Calculated properties

Fe3Ni4Ga (P4/mmm) | r2SCAN | total magnetic moment per atom: 1.4 Bohr magnetons per atom